{"compound": "potassium mercury neptunium oxide (K4HgNp3O12)", "space_group": "No. 229", "method": "r²SCAN", "total spin moment [μB per formula unit]": 0.00}
{"compound": "NaMoBr4", "space_group": "I41md", "method": "r²SCAN", "total spin moment [μB per formula unit]": 0.00}
{"compound": "praseodymium platinum phosphide (PrPt3P)", "space_group": "No. 129", "method": "r²SCAN", "remark": "4f moments left out", "total spin moment [μB per formula unit]": 0.00}
{"compound": "CaCu5-type LaCu5", "space_group": "No. 191", "method": "r²SCAN", "total spin moment [μB per formula unit]": 0.00}
{"compound": "intermetallic Ti4Pt5Al", "space_group": "No. 123", "method": "r²SCAN", "total spin moment [μB per formula unit]": 0.00}
{"compound": "manganese tin nitride (Mn3SnN)", "space_group": "No. 166", "method": "WC", "total spin moment [μB per formula unit]": 0.00}
{"compound": "lithium rhodium silicide (Li2RhSi2)", "space_group": "No. 141", "method": "r²SCAN", "total spin moment [μB per formula unit]": 0.00}
{"compound": "titanium molybdenum hydride (TiMoH4)", "space_group": "No. 123", "method": "r²SCAN", "remark": "the magnetic order is undecided", "total spin moment [μB per formula unit]": 0.10}
{"compound": "intermetallic WOs2", "space_group": "No. 139", "method": "GGA-PBE", "total spin moment [μB per formula unit]": 0.00}
{"compound": "CsPdAs", "space_group": "P21/c", "method": "r²SCAN", "total spin moment [μB per formula unit]": 0.00}
{"compound": "intermetallic IrCu2Ga7", "space_group": "No. 128", "method": "r²SCAN", "total spin moment [μB per formula unit]": 0.00}
{"compound": "Ti2CSe", "space_group": "P63/mmc", "method": "GGA-PBE", "total spin moment [μB per formula unit]": 0.00}
{"compound": "potassium lithium titanium oxide (KLiTiO3)", "space_group": "No. 63", "method": "HSE", "total spin moment [μB per formula unit]": 0.00}
{"compound": "cobalt gallium aluminum sulfide (CoGaAlS4)", "space_group": "No. 91", "method": "r²SCAN", "total spin moment [μB per formula unit]": 0.00}
{"compound": "intermetallic Mn2NiAu", "space_group": "No. 123", "method": "LDA", "remark": "another spin order may be lower", "total spin moment [μB per formula unit]": 7.85}
{"compound": "silver zinc oxide (Ag2Zn2O5)", "space_group": "No. 33", "method": "r2SCAN+rVV10", "total spin moment [μB per formula unit]": 0.00}
{"compound": "copper manganese fluoride (CuMn2F6)", "space_group": "No. 5", "method": "r2SCAN+U", "remark": "the magnetic order is undecided", "total spin moment [μB per formula unit]": 2.33}
{"compound": "lanthanum rhenium zinc carbide (La8ReZn7C8)", "space_group": "No. 8", "method": "r²SCAN", "total spin moment [μB per formula unit]": 0.00}
{"compound": "sodium gadolinium copper fluoride (NaGdCu2F8)", "space_group": "No. 97", "method": "r2SCAN+U", "remark": "the magnetic order is undecided", "total spin moment [μB per formula unit]": 5.00}
{"compound": "intermetallic Ni3Pd", "space_group": "No. 65", "method": "GGA-PBE", "remark": "another spin order may be lower", "total spin moment [μB per formula unit]": 2.13}
{"compound": "Sr2V3O9", "space_group": "Cc", "method": "r²SCAN", "total spin moment [μB per formula unit]": 0.00}
{"compound": "tantalum vanadium carbide (TaV3C)", "space_group": "No. 62", "method": "GGA-PBEsol", "total spin moment [μB per formula unit]": 0.00}
{"compound": "Ca2V3O8", "space_group": "C2/m", "method": "rMS-RPBEl", "total spin moment [μB per formula unit]": 3.00}
{"compound": "sodium zinc antimonide (NaZnSb)", "space_group": "No. 194", "method": "r2SCAN+rVV10", "total spin moment [μB per formula unit]": 0.00}